CrO12P4 [C2/c] was studied in r2SCAN+U, where its states at the Fermi level per eV per atom of its element (Cr 3d) equals 0.40, its states at the Fermi level per eV per atom of its element (P 3p) equals 0.007 and its states at the Fermi level per eV per atom of its element (O 2p) equals 0.068.

Cu6ScY2 [P6/mmm] was studied in r2SCAN, where its states at the Fermi level per eV per atom of its element (Y 4d) equals 0.93, its states at the Fermi level per eV per atom of its element (Sc 3d) equals 1.02 and its states at the Fermi level per eV per atom of its element (Cu 3d) equals 0.078.

Within r2SCAN+U, Bi2CeO4Te [P4/mmm] is found to have a states at the Fermi level per eV per atom of its element (Ce 5d) of 0.009, a states at the Fermi level per eV per atom of its element (Ce 4f) of 2.26, a states at the Fermi level per eV per atom of its element (Bi 6s) of 0.001, a states at the Fermi level per eV per atom of its element (Bi 6p) of 0.005, a states at the Fermi level per eV per atom of its element (O 2p) of 0.008 and a states at the Fermi level per eV per atom of its element (Te 5s) of 0.001.

Within r2SCAN, CaIn2Y [P4/mmm] is found to have a states at the Fermi level per eV per atom of its element (Ca 3d) of 0.31, a states at the Fermi level per eV per atom of its element (Y 4d) of 0.76, a states at the Fermi level per eV per atom of its element (In 5s) of 0.058 and a states at the Fermi level per eV per atom of its element (In 5p) of 0.35.

Within r2SCAN, GaMoTi2 [P4/mmm] is found to have a states at the Fermi level per eV per atom of its element (Ti 3d) of 0.64, a states at the Fermi level per eV per atom of its element (Mo 4d) of 0.56, a states at the Fermi level per eV per atom of its element (Ga 4s) of 0.011 and a states at the Fermi level per eV per atom of its element (Ga 4p) of 0.29.

Within r2SCAN, Pd5In2Sb [I4/mmm] is found to have a states at the Fermi level per eV per atom of its element (Pd 4d) of 0.31, a states at the Fermi level per eV per atom of its element (In 5s) of 0.092, a states at the Fermi level per eV per atom of its element (In 5p) of 0.29, a states at the Fermi level per eV per atom of its element (Sb 5s) of 0.14 and a states at the Fermi level per eV per atom of its element (Sb 5p) of 0.57.

Within r2SCAN, As2CuDy [P4/nmm] is found to have a states at the Fermi level per eV per atom of its element (Dy 5d) of 0.15, a states at the Fermi level per eV per atom of its element (Cu 3d) of 0.10, a states at the Fermi level per eV per atom of its element (As 4s) of 0.024 and a states at the Fermi level per eV per atom of its element (As 4p) of 0.25.

Within r2SCAN+rVV10, Ag2CuTeSe4 [I-4] is found to have a states at the Fermi level per eV per atom of its element (Ag 4d) of 0.17, a states at the Fermi level per eV per atom of its element (Cu 3d) of 0.49, a states at the Fermi level per eV per atom of its element (Te 5s) of 0.31, a states at the Fermi level per eV per atom of its element (Te 5p) of 0.061 and a states at the Fermi level per eV per atom of its element (Se 4p) of 0.77.

Within r2SCAN, ordered Rh2As0.5P0.5 [R-3m] is found to have a states at the Fermi level per eV per atom of its element (Rh 4d) of 0.36, a states at the Fermi level per eV per atom of its element (As 4s) of 0.039, a states at the Fermi level per eV per atom of its element (As 4p) of 0.13 and a states at the Fermi level per eV per atom of its element (P 3p) of 0.13.

Within r2SCAN, ClGe2La3 [Immm] is found to have a states at the Fermi level per eV per atom of its element (La 5d) of 0.16, a states at the Fermi level per eV per atom of its element (La 4f) of 0.038, a states at the Fermi level per eV per atom of its element (Ge 4s) of 0.001, a states at the Fermi level per eV per atom of its element (Ge 4p) of 0.23 and a states at the Fermi level per eV per atom of its element (Cl 3p) of 0.010.

Within r2SCAN, AlCa2Si2 [Immm] is found to have a states at the Fermi level per eV per atom of its element (Ca 3d) of 0.36, a states at the Fermi level per eV per atom of its element (Al 3p) of 0.25 and a states at the Fermi level per eV per atom of its element (Si 3p) of 0.25.

CrCs2CuSe4 [Fddd] was studied in r2SCAN+rVV10, where its states at the Fermi level per eV per atom of its element (Cu 3d) equals 0.26, its states at the Fermi level per eV per atom of its element (Cr 3d) equals 1.50 and its states at the Fermi level per eV per atom of its element (Se 4p) equals 0.53.

Se6SnTl2U2 [C2/m] was studied in r2SCAN+rVV10, where its states at the Fermi level per eV per atom of its element (Tl 6s) equals 0.002, its states at the Fermi level per eV per atom of its element (Tl 6p) equals 0.009, its states at the Fermi level per eV per atom of its element (U 6d) equals 0.058, its states at the Fermi level per eV per atom of its element (U 5f) equals 0.91, its states at the Fermi level per eV per atom of its element (Sn 5s) equals 0.006 and its states at the Fermi level per eV per atom of its element (Sn 5p) equals 0.003.

Pd8SbTe2 [C2/m] was studied in r2SCAN, where its states at the Fermi level per eV per atom of its element (Pd 4d) equals 0.31, its states at the Fermi level per eV per atom of its element (Sb 5s) equals 0.063, its states at the Fermi level per eV per atom of its element (Sb 5p) equals 0.44, its states at the Fermi level per eV per atom of its element (Te 5s) equals 0.053 and its states at the Fermi level per eV per atom of its element (Te 5p) equals 0.55.

Within r2SCAN, CoRhPt [C2/m] is found to have a states at the Fermi level per eV per atom of its element (Co 3d) of 0.79, a states at the Fermi level per eV per atom of its element (Rh 4d) of 0.70 and a states at the Fermi level per eV per atom of its element (Pt 5d) of 0.46.

Within r2SCAN, AlSnSr2 [P2_1/m] is found to have a states at the Fermi level per eV per atom of its element (Sr 4d) of 0.42, a states at the Fermi level per eV per atom of its element (Al 3p) of 0.70, a states at the Fermi level per eV per atom of its element (Sn 5s) of 0.005 and a states at the Fermi level per eV per atom of its element (Sn 5p) of 0.27.

Within r2SCAN, InPd2Zn2 [P4/mbm] is found to have a states at the Fermi level per eV per atom of its element (Pd 4d) of 0.20, a states at the Fermi level per eV per atom of its element (Zn 3d) of 0.007, a states at the Fermi level per eV per atom of its element (In 5s) of 0.089 and a states at the Fermi level per eV per atom of its element (In 5p) of 0.48.

Within r2SCAN, PdCu4Ag [F-43m] is found to have a states at the Fermi level per eV per atom of its element (Pd 4d) of 0.39, a states at the Fermi level per eV per atom of its element (Cu 3d) of 0.11 and a states at the Fermi level per eV per atom of its element (Ag 4d) of 0.081.

Mn2P [Pnma] was studied in r2SCAN, where its states at the Fermi level per eV per atom of its element (Mn 3d) equals 0.32 and its states at the Fermi level per eV per atom of its element (P 3p) equals 0.048.

Within r2SCAN, IrMgPtSc [F-43m] is found to have a states at the Fermi level per eV per atom of its element (Sc 3d) of 0.24, a states at the Fermi level per eV per atom of its element (Ir 5d) of 0.19 and a states at the Fermi level per eV per atom of its element (Pt 5d) of 0.22.

Within r2SCAN, Ag3AuSr4 [Pmm2] is found to have a states at the Fermi level per eV per atom of its element (Sr 4d) of 0.72, a states at the Fermi level per eV per atom of its element (Ag 4d) of 0.029 and a states at the Fermi level per eV per atom of its element (Au 5d) of 0.042.

AuNi2Zn8 [C2/m] was studied in r2SCAN, where its states at the Fermi level per eV per atom of its element (Ni 3d) equals 0.45, its states at the Fermi level per eV per atom of its element (Au 5d) equals 0.049 and its states at the Fermi level per eV per atom of its element (Zn 3d) equals 0.006.

Within r2SCAN, LuNiGe3 [Cmmm] is found to have a states at the Fermi level per eV per atom of its element (Lu 5d) of 0.41, a states at the Fermi level per eV per atom of its element (Lu 4f) of 0.002, a states at the Fermi level per eV per atom of its element (Ni 3d) of 0.26, a states at the Fermi level per eV per atom of its element (Ge 4s) of 0.026 and a states at the Fermi level per eV per atom of its element (Ge 4p) of 0.14.

CuLa4N2 [Cmcm] was studied in r2SCAN, where its states at the Fermi level per eV per atom of its element (La 5d) equals 0.77, its states at the Fermi level per eV per atom of its element (La 4f) equals 0.071, its states at the Fermi level per eV per atom of its element (Cu 3d) equals 0.070 and its states at the Fermi level per eV per atom of its element (N 2p) equals 0.10.

Ba2BiGa3In4 [P-4m2] was studied in r2SCAN, where its states at the Fermi level per eV per atom of its element (Ba 5d) equals 0.22, its states at the Fermi level per eV per atom of its element (In 5s) equals 0.078, its states at the Fermi level per eV per atom of its element (In 5p) equals 0.26, its states at the Fermi level per eV per atom of its element (Ga 4s) equals 0.046, its states at the Fermi level per eV per atom of its element (Ga 4p) equals 0.28 and its states at the Fermi level per eV per atom of its element (Bi 6s) equals 0.067.

GaSe3SnTl [Cmcm] was studied in r2SCAN+rVV10, where its states at the Fermi level per eV per atom of its element (Tl 6s) equals 0.00, its states at the Fermi level per eV per atom of its element (Tl 6p) equals 0.003, its states at the Fermi level per eV per atom of its element (Ga 4s) equals 0.006, its states at the Fermi level per eV per atom of its element (Ga 4p) equals 0.005, its states at the Fermi level per eV per atom of its element (Sn 5s) equals 0.009 and its states at the Fermi level per eV per atom of its element (Sn 5p) equals 0.002.

Within r2SCAN, B3Co10Ge [Fm-3m] is found to have a states at the Fermi level per eV per atom of its element (Co 3d) of 1.39, a states at the Fermi level per eV per atom of its element (Ge 4s) of 0.074, a states at the Fermi level per eV per atom of its element (Ge 4p) of 0.17 and a states at the Fermi level per eV per atom of its element (B 2p) of 0.14.

CoLa2Y2 [C2/m] was studied in r2SCAN, where its states at the Fermi level per eV per atom of its element (La 5d) equals 1.21, its states at the Fermi level per eV per atom of its element (La 4f) equals 0.12, its states at the Fermi level per eV per atom of its element (Y 4d) equals 1.03 and its states at the Fermi level per eV per atom of its element (Co 3d) equals 0.33.

Within r2SCAN, Co4InSc [F-43m] is found to have a states at the Fermi level per eV per atom of its element (Sc 3d) of 0.39, a states at the Fermi level per eV per atom of its element (Co 3d) of 1.29, a states at the Fermi level per eV per atom of its element (In 5s) of 0.015 and a states at the Fermi level per eV per atom of its element (In 5p) of 0.44.

Within r2SCAN, Y8NSe3S3 [R-3m] is found to have a states at the Fermi level per eV per atom of its element (Y 4d) of 0.49, a states at the Fermi level per eV per atom of its element (N 2p) of 0.025, a states at the Fermi level per eV per atom of its element (Se 4p) of 0.046 and a states at the Fermi level per eV per atom of its element (S 3p) of 0.046.

Ag3F7Sc [Cm] was studied in r2SCAN, where its states at the Fermi level per eV per atom of its element (Ag 4d) equals 1.37, its states at the Fermi level per eV per atom of its element (Sc 3d) equals 0.035 and its states at the Fermi level per eV per atom of its element (F 2p) equals 0.24.

Within r2SCAN, AlMgZr2 [P4/mmm] is found to have a states at the Fermi level per eV per atom of its element (Zr 4d) of 0.96 and a states at the Fermi level per eV per atom of its element (Al 3p) of 0.24.